DFT results

At the GFN1-xTB (tight binding) level, HfGeSi4N8 in I-4 shows a conventional cell volume of 316.6 Å³ and a number of atoms in the cell of 28. At the r2SCAN meta-GGA level, trigonal PbZn2SSe2 in P-3m1 shows a conventional cell volume of 126.1 Å³, a number of formula units Z of 1 and a volume per atom of 21.02 Å³. According to DFT-LDA, hexagonal AgCl in P63mc has a conventional cell volume of 98.33 Å³ and a number of atoms in the cell of 4. At the DFT-LDA level, monoclinic HfZrNi2Si4 in Pm shows a conventional cell volume of 109.4 Å³, a number of formula units Z of 1 and a volume per atom of 13.67 Å³. At the r2SCAN meta-GGA level, rhombohedral Sr2NaO2Br in R-3m shows a conventional cell volume (hexagonal axes) of 426.5 Å³, a number of atoms in the cell of 18 and a volume per atom of 23.69 Å³. According to r2SCAN+rVV10, monoclinic NaTaSiO5 in C2/c has a conventional cell volume (32 atoms) of 384.0 Å³. At the r2SCANh level, hexagonal CsCuSe in P63/mmc shows a conventional cell volume of 170.7 Å³, a number of atoms in the cell of 6 and a volume per atom of 28.45 Å³. At the GGA-PBE level, θ-TaN shows a conventional cell volume (2 atoms) of 21.88 Å³. According to PET-OMat-S (machine-learned potential), Sc5Sn3 in P63/mcm has a conventional cell volume of 377.1 Å³ and a number of atoms in the cell of 16. At the GGA-PBEsol level, trigonal InB2N2P in P3m1 shows a conventional cell volume of 65.85 Å³ and a number of formula units Z of 1. According to DFT-LDA, tetragonal HgBi2TiO6 in P4mm has a conventional cell volume of 144.1 Å³ and a number of formula units Z of 1. At the HISS+SOC level, Pb4GeSn3 in Amm2 shows a conventional cell volume of 573.4 Å³ and a number of formula units Z of 2. According to PET-OMat-S (machine-learned potential), monoclinic Ru2IrRhCo3 in Pm has a conventional cell volume of 180.9 Å³ and a number of formula units Z of 2. At the GGA-PBEsol level, zinc-blende SiSn shows a conventional cell volume of 215.2 Å³, a number of formula units Z of 4 and a volume per atom of 26.89 Å³. According to PBE+U, Ba2CoSi2O7 in C2/c has a conventional cell volume of 738.7 Å³ and a number of atoms in the cell of 48. At the HSE06 hybrid DFT level, hexagonal CoGeN2 in P63/mmc shows a conventional cell volume (Z = 2) of 80.64 Å³.